When tetragonal lithium metaborate is calculated with DFT-r2SCAN, the conventional cell volume is 114.2 Å³ and the number of atoms in the cell is 16.
When triclinic C20H22AuF6N2O6Sb (space group P-1, No. 2) is calculated with r²SCAN+rVV10, the conventional cell volume is 597.4 Å³ and the number of formula units Z is 1.
When In6GaP7 (space group R3) is calculated with GAM, the conventional cell volume (hexagonal axes) is 1069 Å³ and the number of formula units Z is 3.
When Mg2Si (space group Fm-3m) is calculated with optB86b-vdW, the conventional cell volume is 255.0 Å³ and the number of atoms in the cell is 12.
We ran DFT-PBEsol on InGa5ScSb7 (space group R3m) and found that its conventional cell volume (hexagonal axes) is 1271 Å³ and its number of formula units Z is 3.
When rhombohedral Mg2MoInO6 (magnesium molybdenum indium oxide) (space group R3, No. 146) is calculated with DFT-r2SCAN, the conventional cell volume (hexagonal axes, 30 atoms) is 332.4 Å³.
When orthorhombic Ge8SiC (space group Imm2, No. 44) is calculated with PET-OMAD-S (machine-learned potential), the conventional cell volume is 399.1 Å³, the number of atoms in the cell is 20 and the volume per atom is 19.95 Å³.
We ran DFT-r2SCAN on tetragonal Ti-Cr-Ga compound TiCr2Ga5 (space group I4/mmm, No. 139) (remark: not the ground state) and found that its conventional cell volume is 242.5 Å³ and its number of atoms in the cell is 16.
We ran DFT-PBEsol on monoclinic ordered In0.75Ga0.25N (space group Pm, No. 6) and found that its conventional cell volume is 115.0 Å³, its number of atoms in the cell is 8 and its volume per atom is 14.38 Å³.
When orthorhombic Cr-Rh-Ir compound Cr5RhIr6 (space group Immm, No. 71) is calculated with DFT-r2SCAN, the conventional cell volume (Z = 2) is 327.6 Å³.
We ran PBE+U on SrFe2Ge2O8 (space group P-3) and found that its conventional cell volume (Z = 1) is 209.8 Å³.
When orthorhombic S (sulphur) (space group Cmcm, No. 63) is calculated with PET-OMat-S+D3(BJ) (machine-learned potential), the conventional cell volume is 180.6 Å³ and the number of atoms in the cell is 8.
We ran PET-OMat-S (machine-learned potential) on Co2Si (space group P63/mmc) and found that its conventional cell volume is 64.19 Å³ and its number of atoms in the cell is 6.
When rock-salt europium(II) telluride is calculated with DFT-PBE, the conventional cell volume is 276.9 Å³ and the number of atoms in the cell is 8.
We ran PET-OMat-S (machine-learned potential) on hexagonal Y3MnAl3Ge2 (yttrium manganese aluminum germanide) (space group P-62m, No. 189) (remark: not the ground state) and found that its conventional cell volume is 177.4 Å³, its number of atoms in the cell is 9 and its volume per atom is 19.71 Å³.
When trigonal WMoC (tungsten molybdenum carbide) (space group P3m1, No. 156) is calculated with DFT-r2SCAN, the conventional cell volume is 37.46 Å³, the number of formula units Z is 1 and the volume per atom is 12.49 Å³.
We ran DFT-HSE06 on triclinic Cu2VO5 (copper vanadium oxide) (space group P-1, No. 2) and found that its conventional cell volume is 357.8 Å³ and its number of atoms in the cell is 32.
We ran DFT-r2SCAN on orthorhombic Ce3Si4 (cerium silicide) (space group Immm, No. 71) and found that its conventional cell volume (Z = 2) is 315.6 Å³ and its volume per atom is 22.54 Å³.
We ran DFT-PBE on hexagonal Co2MoVP4 (cobalt molybdenum vanadium phosphide) (space group P-6m2, No. 187) and found that its conventional cell volume (Z = 1) is 104.6 Å³.
We ran DFT-r2SCAN on orthorhombic Ir-Ni-Ga compound Ir2Ni5Ga (space group Fmmm, No. 69) and found that its conventional cell volume (Z = 4) is 378.8 Å³.
We ran DFT-r2SCAN on monoclinic Na2ZnO2 (sodium zinc oxide) (space group P21/c, No. 14) and found that its conventional cell volume is 258.8 Å³ and its number of formula units Z is 4.
We ran DFT-PBEsol on brookite titania (space group Pbca, No. 61) and found that its conventional cell volume is 255.3 Å³ and its number of formula units Z is 8.
We ran DFT-r2SCAN on Fe6As4O15 (space group P-1) and found that its conventional cell volume (25 atoms) is 367.0 Å³.
When cubic Tl2SnBr6 (thallium tin bromide) (space group Fm-3m, No. 225) is calculated with r²SCAN+rVV10, the conventional cell volume (36 atoms) is 1125 Å³ and the volume per atom is 31.24 Å³.